DFT results

At the DFT (r2SCAN) level, amorphous Fe51Co34B15 (remark: a learned potential made the glass) shows a constant-volume specific heat (harmonic approximation, 100 K) of 0.231 J/(g K), a constant-volume specific heat (harmonic approximation, 150 K) of 0.326 J/(g K), a constant-volume specific heat (harmonic approximation, 200 K) of 0.381 J/(g K), a constant-volume specific heat (harmonic approximation, 250 K) of 0.414 J/(g K), a constant-volume specific heat (harmonic approximation, 300 K) of 0.436 J/(g K) and a constant-volume specific heat (harmonic approximation, 400 K) of 0.461 J/(g K). According to hybrid DFT (HSE06), La3AlO6 in Cmc21 has an ion-clamped dielectric constant of 3.63, a refractive index of 1.91, a double refraction of 0.015, a reflectivity below the band gap of 0.097 and an electronic part of the polarisability (αel) of 17.4 Å³ per formula unit. According to hybrid DFT (HSE06), IrCu8 in I4/mmm (+0.75% uniaxial strain along [110]) has a N(E) within ~0.2 eV of EF of 0.286 states/eV per atom, a strain energy per atom of 0.166 meV per atom and a uniaxial stress σ (positive in tension) of 0.504 GPa. At the r²SCAN with spin–orbit coupling level, conduction-band electrons in Ba₆H₂₆Mg₇ in Immm, no. 71 shows a (S²σ/τ)_max at room temperature of 8.8 ×10¹⁰ W/(m K² s), a (S²σ/τ)_max at T = 600 K of 15 ×10¹⁰ W/(m K² s) and a (S²σ/τ)_max at T = 900 K of 18 ×10¹⁰ W/(m K² s).